Simulation summary

At the HSE06 level, InHS in C2/m shows a calculated VBM–CBM gap of 2.55 eV. According to r2SCAN, La4Pd5Pt2 in P2/m has a calculated VBM–CBM gap of 0.00 eV.